## SnReSe<sub>4</sub> (P-6m2)
rev-vdW-DF2 results
cell volume V (6 atoms): 137.7 Å³

## MgLi<sub>2</sub>SiS<sub>4</sub> (I-42m)
DFT-PBEsol results
volume of the unit cell (16 atoms): 315.4 Å³